[r2SCAN+U] Rb2CrPu3O12 [C2/m]: shortest Pu–O bond length = 1.89 Å, shortest Cr–O bond length = 1.93 Å, shortest Rb–O bond length = 3.22 Å